Computed values

At the a photovoltaic cell's simulation (drift-diffusion, with HSE06's gap and AMSET on r2SCAN's bands) level, TiSn4O10 [P-1] shows a power conversion efficiency under 405 nm laser illumination of 0.00 %.